r2SCAN predicts that europium zinc germanide (EuZnGe) [P6<sub>3</sub>/mmc, #194] has a d ln M/d ln V of 0.02 and an incompressibility K of 53.0 GPa.